At the r2SCAN+rVV10 level, TlKCS<sub>3</sub> in #9 shows a cell volume of 577.7 Å³ and a number of atoms in the cell of 24.